According to PET-OMat-S (machine-learned potential), orthorhombic PbCs2ClI2Br3 (Fmm2) (remark: doubtful: the cell and its end members may not have kept one structure) has a ΔH_mix relative to Cs2PbClBr5 (I4mm) and Cs2PbClI5 (I4mm) of 1.790 meV per atom.